First-principles data

| crystal | theory | conventional cell volume [Å³] | number of formula units Z |
|---|---|---|---|
| O1-cobalt(IV) oxide | vdW-DF-cx | 28.31 | 1 |